First-principles data

r²SCAN+rVV10 predicts that K₂MgSnSe₄ [#121] has a density of 4.05 g/cm³, an energy above competing phases of -22 meV/atom and a cohesive energy of 3.42 eV/atom. PBEsol predicts that NaTi₃Ru₃AlTe [#119] has a density of 6.64 g/cm³, an energy above competing phases of 72 meV/atom and a states at Fermi level of 0.40 per eV per atom.